DFT results

K6MnSe4 (P63mc) / r2SCAN+rVV10 / unit cell volume (Z = 2): 706.9 Å³ / volume per atom: 32.13 Å³
CdTe / DFT-PBEsol / cell volume (8 atoms): 274.9 Å³
TaPt$_{2}$S$_{3}$Se$_{3}$ (Cm) / HSE06+D3(BJ) / cell volume: 343.5 Å³ / number of atoms in the cell: 18
MgCo$_{6}$Ga$_{6}$ (P6/mmm) / DFT-PBE / volume of the conventional unit cell (Z = 1): 174.6 Å³ / volume per atom: 13.43 Å³
Nb / DFT (LDA) / unit cell volume: 34.31 Å³ / number of atoms in the cell: 2
Hf$_{3}$Pd$_{2}$Zn$_{7}$ (R$\bar{3}$m) / DFT-r2SCAN / unit cell volume (hexagonal axes): 571.0 Å³ / number of formula units Z: 3 / volume per atom: 15.86 Å³
SnTaS3 (Pma2) / DFT-r2SCAN / unit cell volume: 461.4 Å³ / number of atoms in the cell: 20
TiNiCu$_{2}$ (P4/nmm) / MACE-MPA-0 (machine-learned potential) / unit cell volume (8 atoms): 102.9 Å³
Li$_{2}$AgIn (F$\bar{4}$3m) / DFT (LDA) / unit cell volume (Z = 4): 259.0 Å³ / volume per atom: 16.19 Å³
TlZn$_{3}$GaO$_{6}$ (R3m) / r2SCAN+rVV10 / volume of the conventional unit cell (hexagonal axes): 396.3 Å³ / number of atoms in the cell: 33
w-BN (P6$_{3}$mc) / PET-OMat-S (machine-learned potential) / volume of the conventional unit cell: 23.86 Å³ / number of formula units Z: 2 / volume per atom: 5.964 Å³
Ga$_{6}$As$_{5}$Sb (Cm) / DFT-r2SCAN / unit-cell volume: 576.3 Å³ / number of formula units Z: 2
PdPt$_{2}$Ag$_{12}$Au$_{21}$ (Pmmm) / DFT-r2SCAN / cell volume (36 atoms): 618.5 Å³
HfNiGe (F$\bar{4}$3m) / DFT-PBEsol / unit cell volume (Z = 4): 193.4 Å³ / volume per atom: 16.12 Å³
zinc-blende CdS / PET-OMat-S (machine-learned potential) / unit-cell volume: 209.2 Å³ / number of formula units Z: 4
Lu$_{2}$Sc$_{2}$Zr$_{3}$O$_{12}$ (P1) / DFT-r2SCAN / cell volume V (19 atoms): 231.4 Å³